Calculated properties

Task: estimate the HSE06+SOC result for p-type conduction in cubic CaGeF6 (space group Fm-3m) (remark: The holes are so heavy that they may hop rather than move in bands, which the calculation assumes).
Answer: Seebeck coefficient S at T = 600 K and doping concentration 1e+18 cm⁻³ 885 μV/K, Seebeck coefficient S at T = 600 K and doping concentration 1e+19 cm⁻³ 686 μV/K, Seebeck coefficient S at T = 600 K and doping concentration 1e+20 cm⁻³ 488 μV/K and Seebeck coefficient S at T = 600 K and doping concentration 1e+21 cm⁻³ 289 μV/K

Q: What does r2SCAN+SOC give for electrons in Sr2P2O7 (space group Pnma)?
A: The Seebeck coefficient S at T = 600 K and doping concentration 1e+18 cm⁻³ is -500 μV/K, the Seebeck coefficient S at T = 600 K and doping concentration 1e+19 cm⁻³ is -304 μV/K and the Seebeck coefficient S at T = 600 K and doping concentration 1e+20 cm⁻³ is -129 μV/K.

Task: estimate the HSE06+SOC result for electrons in BaSi (space group Cmcm).
Answer: Seebeck coefficient S at T = 600 K and doping concentration 1e+18 cm⁻³ -2 μV/K, Seebeck coefficient S at T = 600 K and doping concentration 1e+19 cm⁻³ -2 μV/K, Seebeck coefficient S at T = 600 K and doping concentration 1e+20 cm⁻³ -5 μV/K and Seebeck coefficient S at T = 600 K and doping concentration 1e+21 cm⁻³ -25 μV/K

Task: estimate the HSE06+SOC result for p-type conduction in rhombohedral As2SeS2 (space group R-3m).
Answer: Seebeck coefficient S at T = 600 K and doping concentration 1e+18 cm⁻³ 704 μV/K, Seebeck coefficient S at T = 600 K and doping concentration 1e+19 cm⁻³ 506 μV/K, Seebeck coefficient S at T = 600 K and doping concentration 1e+20 cm⁻³ 310 μV/K and Seebeck coefficient S at T = 600 K and doping concentration 1e+21 cm⁻³ 134 μV/K

Task: estimate the r2SCAN+SOC result for electrons in YRh3C (space group Pm-3m) (remark: The undoped crystal's own electrons and holes change the coefficient by 10 μV/K or more up to 10²¹ per cm³ at 300 K, up to 10²¹ at 600 K and up to 10²¹ at 900 K, and the second set's often at heavier doping and lower temperature too. Those values hang on the overlap, and on giving electrons and holes the same relaxation time. r2SCAN can close a real gap. HSE06 gives these bands no gap).
Answer: Seebeck coefficient S at T = 600 K and doping concentration 1e+18 cm⁻³ -12 μV/K, Seebeck coefficient S at T = 600 K and doping concentration 1e+19 cm⁻³ -12 μV/K, Seebeck coefficient S at T = 600 K and doping concentration 1e+20 cm⁻³ -14 μV/K and Seebeck coefficient S at T = 600 K and doping concentration 1e+21 cm⁻³ -23 μV/K

Task: estimate the HSE06+SOC result for p-type conduction in antifluorite magnesium stannide.
Answer: Seebeck coefficient S at T = 600 K and doping concentration 1e+18 cm⁻³ -40 μV/K, Seebeck coefficient S at T = 600 K and doping concentration 1e+19 cm⁻³ 3 μV/K, Seebeck coefficient S at T = 600 K and doping concentration 1e+20 cm⁻³ 136 μV/K and Seebeck coefficient S at T = 600 K and doping concentration 1e+21 cm⁻³ 59 μV/K

Task: estimate the HSE06+SOC result for free carriers (electrons) in rhombohedral AlSiTe (space group R-3m).
Answer: Seebeck coefficient S at T = 600 K and doping concentration 1e+18 cm⁻³ -677 μV/K, Seebeck coefficient S at T = 600 K and doping concentration 1e+19 cm⁻³ -478 μV/K, Seebeck coefficient S at T = 600 K and doping concentration 1e+20 cm⁻³ -283 μV/K and Seebeck coefficient S at T = 600 K and doping concentration 1e+21 cm⁻³ -115 μV/K

Task: estimate the r2SCAN+SOC result for p-type conduction in rhombohedral Sr3ZnPtO6 (space group R-3c).
Answer: Seebeck coefficient S at T = 600 K and doping concentration 1e+18 cm⁻³ 770 μV/K, Seebeck coefficient S at T = 600 K and doping concentration 1e+19 cm⁻³ 571 μV/K, Seebeck coefficient S at T = 600 K and doping concentration 1e+20 cm⁻³ 372 μV/K and Seebeck coefficient S at T = 600 K and doping concentration 1e+21 cm⁻³ 168 μV/K

Task: estimate the r2SCAN+SOC result for free carriers (electrons) in antiperovskite Ho3AlC (remark: The undoped crystal's own electrons and holes change the coefficient by 10 μV/K or more up to 10²⁰ per cm³ at 300 K, up to 10²⁰ at 600 K and up to 10²¹ at 900 K, and the second set's often at heavier doping and lower temperature too. Those values hang on the overlap, and on giving electrons and holes the same relaxation time. r2SCAN can close a real gap. In the DFT code and without spin-orbit coupling, HSE06 gives these bands no gap).
Answer: Seebeck coefficient S at T = 600 K and doping concentration 1e+18 cm⁻³ -27 μV/K, Seebeck coefficient S at T = 600 K and doping concentration 1e+19 cm⁻³ -29 μV/K, Seebeck coefficient S at T = 600 K and doping concentration 1e+20 cm⁻³ -46 μV/K and Seebeck coefficient S at T = 600 K and doping concentration 1e+21 cm⁻³ -66 μV/K

Task: estimate the r2SCAN+SOC result for p-type conduction in orthorhombic Sr2LaGaO5 (space group Fmmm).
Answer: Seebeck coefficient S at T = 600 K and doping concentration 1e+18 cm⁻³ 708 μV/K, Seebeck coefficient S at T = 600 K and doping concentration 1e+19 cm⁻³ 510 μV/K, Seebeck coefficient S at T = 600 K and doping concentration 1e+20 cm⁻³ 315 μV/K and Seebeck coefficient S at T = 600 K and doping concentration 1e+21 cm⁻³ 144 μV/K

Task: estimate the HSE06+SOC result for free carriers (electrons) in monoclinic Ba2NbN3 (space group C2/c).
Answer: Seebeck coefficient S at T = 600 K and doping concentration 1e+18 cm⁻³ -603 μV/K, Seebeck coefficient S at T = 600 K and doping concentration 1e+19 cm⁻³ -406 μV/K, Seebeck coefficient S at T = 600 K and doping concentration 1e+20 cm⁻³ -214 μV/K and Seebeck coefficient S at T = 600 K and doping concentration 1e+21 cm⁻³ -82 μV/K

Q: What does r2SCAN+SOC give for p-type conduction in chalcopyrite magnesium germanium arsenide?
A: The Seebeck coefficient S at T = 600 K and doping concentration 1e+18 cm⁻³ is 550 μV/K, the Seebeck coefficient S at T = 600 K and doping concentration 1e+19 cm⁻³ is 360 μV/K, the Seebeck coefficient S at T = 600 K and doping concentration 1e+20 cm⁻³ is 203 μV/K and the Seebeck coefficient S at T = 600 K and doping concentration 1e+21 cm⁻³ is 90 μV/K.

Task: estimate the r2SCAN+SOC result for p-type conduction in monazite-type calcium sulphate (space group P21/c) (remark: The holes are so heavy that they may hop rather than move in bands, which the calculation assumes).
Answer: Seebeck coefficient S at T = 600 K and doping concentration 1e+18 cm⁻³ 808 μV/K, Seebeck coefficient S at T = 600 K and doping concentration 1e+19 cm⁻³ 610 μV/K, Seebeck coefficient S at T = 600 K and doping concentration 1e+20 cm⁻³ 412 μV/K and Seebeck coefficient S at T = 600 K and doping concentration 1e+21 cm⁻³ 213 μV/K

Q: What does HSE06+SOC give for free carriers (electrons) in monoclinic Pb3GeO5 (space group P21)?
A: The Seebeck coefficient S at T = 600 K and doping concentration 1e+18 cm⁻³ is -572 μV/K, the Seebeck coefficient S at T = 600 K and doping concentration 1e+19 cm⁻³ is -375 μV/K, the Seebeck coefficient S at T = 600 K and doping concentration 1e+20 cm⁻³ is -187 μV/K and the Seebeck coefficient S at T = 600 K and doping concentration 1e+21 cm⁻³ is -63 μV/K.

Task: estimate the HSE06+SOC result for p-type conduction in rhombohedral Bi2Sb2S3 (space group R-3m).
Answer: Seebeck coefficient S at T = 600 K and doping concentration 1e+18 cm⁻³ 4 μV/K, Seebeck coefficient S at T = 600 K and doping concentration 1e+19 cm⁻³ 172 μV/K, Seebeck coefficient S at T = 600 K and doping concentration 1e+20 cm⁻³ 178 μV/K and Seebeck coefficient S at T = 600 K and doping concentration 1e+21 cm⁻³ 40 μV/K

Q: What does HSE06+SOC give for free carriers (electrons) in beta-magnesium molybdate?
A: The Seebeck coefficient S at T = 600 K and doping concentration 1e+18 cm⁻³ is -753 μV/K, the Seebeck coefficient S at T = 600 K and doping concentration 1e+19 cm⁻³ is -555 μV/K, the Seebeck coefficient S at T = 600 K and doping concentration 1e+20 cm⁻³ is -358 μV/K and the Seebeck coefficient S at T = 600 K and doping concentration 1e+21 cm⁻³ is -170 μV/K.